Crystal & Symmetry & Method & Result \\
\hline
Ca2Zn7Ga & P-4m2 & r²SCAN & partial DOS of Ca 3d states at EF per eV and Ca atom 0.59; partial DOS of Zn 3d states at EF per eV and Zn atom 0.008; partial DOS of Ga 4s states at EF per eV and Ga atom 0.042; partial DOS of Ga 4p states at EF per eV and Ga atom 0.47 \\
Sr3Pd2Ag7 & R-3m, no. 166 & r²SCAN & partial DOS of Sr 4d states at EF per eV and Sr atom 0.67; partial DOS of Pd 4d states at EF per eV and Pd atom 0.16; partial DOS of Ag 4d states at EF per eV and Ag atom 0.064 \\
Ti2AuC & Cmcm, no. 63 & r²SCAN & partial DOS of Ti 3d states at EF per eV and Ti atom 1.03; partial DOS of Au 5d states at EF per eV and Au atom 0.13; partial DOS of C 2p states at EF per eV and C atom 0.068 \\
HfCoSi3 & Cmmm, no. 65 & r²SCAN & partial DOS of Hf 5d states at EF per eV and Hf atom 0.41; partial DOS of Co 3d states at EF per eV and Co atom 0.42; partial DOS of Si 3p states at EF per eV and Si atom 0.11 \\
Sc4CuC2Sb & P-6m2, no. 187 & r²SCAN & partial DOS of Sc 3d states at EF per eV and Sc atom 0.44; partial DOS of Cu 3d states at EF per eV and Cu atom 0.058; partial DOS of C 2p states at EF per eV and C atom 0.056; partial DOS of Sb 5s states at EF per eV and Sb atom 0.014; partial DOS of Sb 5p states at EF per eV and Sb atom 0.33 \\
V6Mn5Ir & Immm, no. 71 & r²SCAN & partial DOS of V 3d states at EF per eV and V atom 0.49; partial DOS of Mn 3d states at EF per eV and Mn atom 0.30; partial DOS of Ir 5d states at EF per eV and Ir atom 0.55 \\
YMgRhSi2 & C2/m & r²SCAN & partial DOS of Y 4d states at EF per eV and Y atom 0.59; partial DOS of Rh 4d states at EF per eV and Rh atom 0.60; partial DOS of Si 3p states at EF per eV and Si atom 0.32 \\
BaIn3Bi3 & R-3 & r2SCAN+rVV10 & partial DOS of Ba 5d states at EF per eV and Ba atom 0.18; partial DOS of In 5s states at EF per eV and In atom 0.15; partial DOS of In 5p states at EF per eV and In atom 0.17; partial DOS of Bi 6s states at EF per eV and Bi atom 0.023; partial DOS of Bi 6p states at EF per eV and Bi atom 0.20 \\
RuPtAl2 & Fm-3m, no. 225 & r²SCAN & partial DOS of Ru 4d states at EF per eV and Ru atom 0.53; partial DOS of Pt 5d states at EF per eV and Pt atom 0.21; partial DOS of Al 3p states at EF per eV and Al atom 0.10 \\
LaNiSiH & P4/nmm, no. 129 & r²SCAN & partial DOS of La 5d states at EF per eV and La atom 0.83; partial DOS of La 4f states at EF per eV and La atom 0.10; partial DOS of Ni 3d states at EF per eV and Ni atom 0.65; partial DOS of Si 3p states at EF per eV and Si atom 0.45; partial DOS of H 1s states at EF per eV and H atom 0.024 \\
Y10RuGa3 & P63/mmc & r²SCAN & partial DOS of Y 4d states at EF per eV and Y atom 0.85; partial DOS of Ru 4d states at EF per eV and Ru atom 0.20; partial DOS of Ga 4s states at EF per eV and Ga atom 0.031; partial DOS of Ga 4p states at EF per eV and Ga atom 0.53 \\
Sc5Sn2Si2 & Cmce & r²SCAN & partial DOS of Sc 3d states at EF per eV and Sc atom 0.44; partial DOS of Sn 5s states at EF per eV and Sn atom 0.010; partial DOS of Sn 5p states at EF per eV and Sn atom 0.30; partial DOS of Si 3p states at EF per eV and Si atom 0.091 \\
Y5Sc4 & P63/mcm & r²SCAN & partial DOS of Y 4d states at EF per eV and Y atom 0.97; partial DOS of Sc 3d states at EF per eV and Sc atom 0.80 \\
Nb6RhPd & Pm-3 & r²SCAN & partial DOS of Nb 4d states at EF per eV and Nb atom 0.85; partial DOS of Rh 4d states at EF per eV and Rh atom 0.43; partial DOS of Pd 4d states at EF per eV and Pd atom 0.60 \\
MgCu4Ga & F-43m, no. 216 & r²SCAN & partial DOS of Cu 3d states at EF per eV and Cu atom 0.15; partial DOS of Ga 4s states at EF per eV and Ga atom 0.057; partial DOS of Ga 4p states at EF per eV and Ga atom 1.07 \\
Ca2AlGe2 & C2/m, no. 12 & r²SCAN & partial DOS of Ca 3d states at EF per eV and Ca atom 0.12; partial DOS of Al 3p states at EF per eV and Al atom 0.057; partial DOS of Ge 4s states at EF per eV and Ge atom 0.014; partial DOS of Ge 4p states at EF per eV and Ge atom 0.17 \\
MgPd4PtAs & P4/mmm, no. 123 & r²SCAN & partial DOS of Pd 4d states at EF per eV and Pd atom 0.18; partial DOS of Pt 5d states at EF per eV and Pt atom 0.18; partial DOS of As 4s states at EF per eV and As atom 0.046; partial DOS of As 4p states at EF per eV and As atom 0.31 \\
Y3CSb & P4/mbm & r²SCAN & partial DOS of Y 4d states at EF per eV and Y atom 1.04; partial DOS of C 2p states at EF per eV and C atom 0.13; partial DOS of Sb 5s states at EF per eV and Sb atom 0.014; partial DOS of Sb 5p states at EF per eV and Sb atom 0.060 \\
Ca12Pd6Bi & Im-3, no. 204 & r²SCAN & partial DOS of Ca 3d states at EF per eV and Ca atom 0.41; partial DOS of Pd 4d states at EF per eV and Pd atom 0.096; partial DOS of Bi 6s states at EF per eV and Bi atom 0.007; partial DOS of Bi 6p states at EF per eV and Bi atom 0.19 \\
MgZr2C & R-3m, no. 166 & r²SCAN & partial DOS of Zr 4d states at EF per eV and Zr atom 0.49; partial DOS of C 2p states at EF per eV and C atom 0.079 \\
ordered Ba0.5Sr2.5Ga2 & C2/m, no. 12 & r²SCAN & partial DOS of Ba 5d states at EF per eV and Ba atom 0.61; partial DOS of Sr 4d states at EF per eV and Sr atom 0.54; partial DOS of Ga 4s states at EF per eV and Ga atom 0.031; partial DOS of Ga 4p states at EF per eV and Ga atom 0.74 \\
LaCoCuGa2 & P4/nmm, no. 129 & r²SCAN & partial DOS of La 5d states at EF per eV and La atom 0.58; partial DOS of La 4f states at EF per eV and La atom 0.063; partial DOS of Co 3d states at EF per eV and Co atom 0.79; partial DOS of Cu 3d states at EF per eV and Cu atom 0.10; partial DOS of Ga 4s states at EF per eV and Ga atom 0.029; partial DOS of Ga 4p states at EF per eV and Ga atom 0.31 \\
Ba8Pd5Ag & I-4, no. 82 & r²SCAN & partial DOS of Ba 5d states at EF per eV and Ba atom 0.77; partial DOS of Pd 4d states at EF per eV and Pd atom 0.074; partial DOS of Ag 4d states at EF per eV and Ag atom 0.020 \\
MgPdAu6 & Fmmm, no. 69 & r²SCAN & partial DOS of Pd 4d states at EF per eV and Pd atom 0.31; partial DOS of Au 5d states at EF per eV and Au atom 0.085 \\
Ta2Ru5B2As & P4/mbm, no. 127 & r²SCAN & partial DOS of Ta 5d states at EF per eV and Ta atom 0.48; partial DOS of Ru 4d states at EF per eV and Ru atom 0.25; partial DOS of B 2p states at EF per eV and B atom 0.061; partial DOS of As 4s states at EF per eV and As atom 0.13; partial DOS of As 4p states at EF per eV and As atom 0.11 \\
Nb4GeC2Sb & P-6m2, no. 187 & r²SCAN & partial DOS of Nb 4d states at EF per eV and Nb atom 0.85; partial DOS of Ge 4s states at EF per eV and Ge atom 0.032; partial DOS of Ge 4p states at EF per eV and Ge atom 0.35; partial DOS of C 2p states at EF per eV and C atom 0.12; partial DOS of Sb 5s states at EF per eV and Sb atom 0.027; partial DOS of Sb 5p states at EF per eV and Sb atom 0.28 \\
AgAuZn3 & Cmcm, no. 63 & r²SCAN & partial DOS of Ag 4d states at EF per eV and Ag atom 0.034; partial DOS of Au 5d states at EF per eV and Au atom 0.049; partial DOS of Zn 3d states at EF per eV and Zn atom 0.006 \\
Ni4Pt2Ge & P1, no. 1 & r²SCAN & partial DOS of Ni 3d states at EF per eV and Ni atom 1.17; partial DOS of Pt 5d states at EF per eV and Pt atom 0.60; partial DOS of Ge 4s states at EF per eV and Ge atom 0.092; partial DOS of Ge 4p states at EF per eV and Ge atom 0.24 \\
Ca2Ir2InAl3 & Cm, no. 8 & r²SCAN & partial DOS of Ca 3d states at EF per eV and Ca atom 0.31; partial DOS of Ir 5d states at EF per eV and Ir atom 0.39; partial DOS of In 5s states at EF per eV and In atom 0.051; partial DOS of In 5p states at EF per eV and In atom 0.47; partial DOS of Al 3p states at EF per eV and Al atom 0.44 \\
Zr5In4 & P6_3/mcm, no. 193 & r²SCAN & partial DOS of Zr 4d states at EF per eV and Zr atom 1.08; partial DOS of In 5s states at EF per eV and In atom 0.018; partial DOS of In 5p states at EF per eV and In atom 0.30 \\
Sc8MgC5 & C2/m, no. 12 & r²SCAN & partial DOS of Sc 3d states at EF per eV and Sc atom 0.50; partial DOS of C 2p states at EF per eV and C atom 0.046 \\
SrAm2Ti2O7 & I4/mmm & r2SCAN+U & partial DOS of Sr 4d states at EF per eV and Sr atom 0.008; partial DOS of Am 6d states at EF per eV and Am atom 0.009; partial DOS of Am 5f states at EF per eV and Am atom 0.65; partial DOS of Ti 3d states at EF per eV and Ti atom 0.13; partial DOS of O 2p states at EF per eV and O atom 0.015 \\